{"compound": "calcium nitride Ca3N2", "space_group": "P6_3/mmc, No. 194", "method": "r2SCAN", "cell volume (Z = 2) [Å³]": 191.1}
{"compound": "yttrium gallium aluminum nitride YGa2AlN4", "space_group": "Pm, No. 6", "method": "PET-OMat-S (machine-learned potential)", "cell volume [Å³]": 103.6, "number of formula units Z": 1}
{"compound": "CeFe2Al3 intermetallic", "space_group": "P6/mmm, No. 191", "method": "PBEsol", "remark": "not the ground state", "volume of the conventional unit cell [Å³]": 95.47, "number of atoms in the cell": 6}
{"compound": "ordered In0.25Al0.75Sb", "space_group": "P-43m, No. 215", "method": "MACE-MPA-0 (machine-learned potential)", "unit cell volume (8 atoms) [Å³]": 250.6, "volume per atom [Å³]": 31.32}
{"compound": "wurtzite ZnO", "method": "LDA", "unit cell volume (Z = 2) [Å³]": 44.89}
{"compound": "rubidium technetium selenide Rb2Tc3Se6", "space_group": "C2/c, No. 15", "method": "r2SCAN+rVV10", "volume of the conventional unit cell (88 atoms) [Å³]": 2202, "volume per atom [Å³]": 25.02}
{"compound": "Cs3NpCl8", "space_group": "Cc", "method": "r2SCAN+U", "unit cell volume (Z = 4) [Å³]": 1659}
{"compound": "Ti2N2Se", "space_group": "P63/mmc", "method": "r2SCAN", "cell volume V [Å³]": 128.1, "number of atoms in the cell": 10, "volume per atom [Å³]": 12.81}